{"formula": "h-BN", "xc": "HSE06+D3", "total spin moment [μB/formula unit]": 0.00}
{"formula": "Ga₂SrP₂", "sg": "P6₃/mmc, hexagonal", "xc": "DFT (r2SCAN)", "total spin moment [μB/formula unit]": 0.00}
{"formula": "Li2Mn3CrO8", "sg": "C2/m", "xc": "DFT (r2SCAN)", "total spin moment [μB/formula unit]": 7.0}
{"formula": "Ce2Ni5Zn2", "sg": "R-3m", "xc": "DFT (PBE)", "total spin moment [μB/formula unit]": 0.00}
{"formula": "GaZnMgBa", "sg": "R3m, rhombohedral", "xc": "DFT (r2SCAN)", "total spin moment [μB/formula unit]": 0.51}
{"formula": "AlGe₃N₅", "sg": "P6₃/m, hexagonal", "xc": "DFT (r2SCAN)", "total spin moment [μB/formula unit]": 0.00}
{"formula": "PdFeRbF₆", "sg": "P312, trigonal", "xc": "r²SCAN+U", "total spin moment [μB/formula unit]": 3.00}
{"formula": "VZnMgBiO₆", "sg": "P2₁/m, monoclinic", "xc": "DFT (r2SCAN)", "total spin moment [μB/formula unit]": 0.00}
{"formula": "Co₂O₃", "sg": "Fddd, orthorhombic", "xc": "r²SCAN+U", "total spin moment [μB/formula unit]": 0.00}
{"formula": "SnBeCu₂S₄", "sg": "I4̄2m, tetragonal", "xc": "DFT (r2SCAN)", "total spin moment [μB/formula unit]": 0.00}
{"formula": "Ir₂Zn₂SrBa₃O₁₂", "sg": "Pn3̄m, cubic", "xc": "DFT (r2SCAN)", "total spin moment [μB/formula unit]": 0.00}
{"formula": "Ni₁₅Mn₄Zr", "sg": "P4/mmm, tetragonal", "xc": "DFT (r2SCAN)", "remark": "the magnetic order is undecided", "total spin moment [μB/formula unit]": 22.16}
{"formula": "Ca5Pd6Ge6", "sg": "Im-3m", "xc": "DFT (r2SCAN)", "total spin moment [μB/formula unit]": 0.00}
{"formula": "LiFe2P3O10", "sg": "P21/m", "xc": "r²SCAN+U", "total spin moment [μB/formula unit]": 0.00}
{"formula": "SnMn₄Sr₄Ge₃", "sg": "I4mm, tetragonal", "xc": "DFT (r2SCAN)", "remark": "not the ground state", "total spin moment [μB/formula unit]": 17.87}
{"formula": "WMnSr₂O₆", "sg": "Fm3̄m, cubic", "xc": "RPBE", "remark": "other calculations of this phase find no net moment", "total spin moment [μB/formula unit]": 3.47}
{"formula": "In₅Co₄Fe", "sg": "P4/mmm, tetragonal", "xc": "DFT (r2SCAN)", "remark": "doubtful; other calculations of this phase find no net moment", "total spin moment [μB/formula unit]": 6.25}
{"formula": "Nb₂SrO₄", "sg": "Pbcm, orthorhombic", "xc": "hybrid DFT (HSE06)", "total spin moment [μB/formula unit]": 0.00}
{"formula": "SrPbV2O6", "sg": "Amm2", "xc": "DFT (r2SCAN)", "total spin moment [μB/formula unit]": 0.00}
{"formula": "chalcopyrite MgSiP2", "sg": "I-42d", "xc": "DFT (r2SCAN)", "total spin moment [μB/formula unit]": 0.00}
{"formula": "NiCoRu", "sg": "I4mm, tetragonal", "xc": "DFT (PBEsol)", "remark": "doubtful; another spin order may be lower", "total spin moment [μB/formula unit]": 1.06}
{"formula": "Ga₂SrTe₄", "sg": "Cccm, orthorhombic", "xc": "r²SCAN+rVV10", "total spin moment [μB/formula unit]": 0.00}
{"formula": "Tc₂Mo₄K₃Sb₃Se₃", "sg": "Amm2, orthorhombic", "xc": "r²SCAN+rVV10", "total spin moment [μB/formula unit]": 0.00}
{"formula": "TcMoNa₂O₆", "sg": "Fm3̄m, cubic", "xc": "r²SCAN+U", "total spin moment [μB/formula unit]": 0.00}